DFT results

r2SCAN+rVV10 run on AgP3S6 [P2/c] finished: cell volume = 432.4 Å³, number of formula units Z = 2